Formula	Symmetry	System	Theory	Result
AsKPt	P2_13	-	r2SCAN, intrinsic part, bands filled at 300 K	spin Hall conductivity (r2SCAN) 305 ħ/e S/cm; collinear spin Hall conductivity from r2SCAN with spins parallel to the spin current 24 ħ/e S/cm
MgNaSb	P4/nmm	-	PET-OMAD-S (machine-learned potential)	arithmetic mean of the Voigt and Reuss shear moduli 15.32 GPa; Hill-averaged Young's modulus 38.64 GPa; c11 61.38 GPa; c12 8.43 GPa; c13 13.32 GPa; c33 50.58 GPa
As4CaMn5	P-3m1	-	r2SCAN	enthalpy of formation -0.66 eV per atom
As3CsTc2W	P2_1/m	-	HSE06	computed bandgap 0.40 eV
Cs2TeI6	Fm-3m	-	r2SCAN+rVV10	volume 44.3 Å3/atom
beta-OPb	-	2D sheet, 1-layer slab	revPBE+D3(BJ)	cleavage energy 0.58 J m-2
GeC	R-3m	+2.4% biaxial strain in the (0001) plane	HSE06@PBE	computed smallest valence-to-conduction band gap at the same k-point 2.051 eV
La2O5Pd2	P4_2/m	-	Boltzmann equation in r2SCAN	Wigner coherence term as a fraction of the total lattice thermal conductivity at 300 K (r2SCAN, Boltzmann transport) 4 %; direction-averaged lattice contribution to the thermal conductivity at 300 K from Boltzmann transport theory at the r2SCAN level 8.42 W/(m K); lattice thermal conductivity anisotropy ratio κ_max/κ_min at 300 K (BTE, r2SCAN) 1.40; lattice thermal conductivity along the least conductive direction at 300 K (BTE, r2SCAN) 7.43 W/(m K); mean relative spectral width of the phonon modes at 300 K from Boltzmann transport theory at the r²SCAN level 1.1 %; r2SCAN lattice thermal conductivity at 300 K for a grain size of 20 nm 2.9 W/(m K)